Simulation summary

ScNiZn [Cmcm]; GGA-PBEsol; unit-cell volume: 179.4 Å³; number of formula units Z: 4
Zn2Cu4SiGeSe6Te2 [Pm, No. 6]; GGA-PBEsol; volume of the conventional unit cell (16 atoms): 356.9 Å³
Ir3NiLa4 [Pmm2, No. 25]; r²SCAN; cell volume V (8 atoms): 190.5 Å³
CrOBr [Pmmn, No. 59]; LDA; volume of the conventional unit cell (Z = 2): 98.72 Å³; volume per atom: 16.45 Å³
Sr2HfPbO6 [Fm-3m]; GGA-PBE; unit cell volume (Z = 4): 595.9 Å³
ZrPtIn [F-43m]; PET-OMat-S (machine-learned potential); unit cell volume: 268.0 Å³; number of formula units Z: 4
PbMgLa2 [P63/mmc, No. 194]; GGA-PBEsol; cell volume V (8 atoms): 241.2 Å³
Sc5InYN7 [Cm, No. 8]; GGA-PBEsol; unit cell volume: 330.4 Å³; number of atoms in the cell: 28; volume per atom: 11.80 Å³
Ga3CoZr2 [P63/mmc, No. 194]; MACE-MPA-0 (machine-learned potential); volume of the unit cell: 192.0 Å³; number of formula units Z: 2
Pb4GeTe5 [I4]; GGA-PBEsol; unit-cell volume (20 atoms): 642.1 Å³
SnYGe [Cmcm, No. 63]; r²SCAN; conventional cell volume: 286.6 Å³; number of atoms in the cell: 12
cubic SnMg2; r²SCAN; volume of the unit cell (12 atoms): 307.6 Å³; volume per atom: 25.63 Å³
GaP [P42/mnm, No. 136]; GGA-PBEsol; volume of the conventional unit cell: 169.9 Å³; number of atoms in the cell: 8
Ga6MoSc [Cmmm, No. 65]; r²SCAN; volume of the unit cell: 252.6 Å³; number of atoms in the cell: 16; volume per atom: 15.79 Å³
YBa [P-3m1, No. 164]; r²SCAN; cell volume V: 174.5 Å³; number of formula units Z: 2
CuMgNiCoSe4 [P21/m]; r2SCAN+rVV10; cell volume V (Z = 4): 563.8 Å³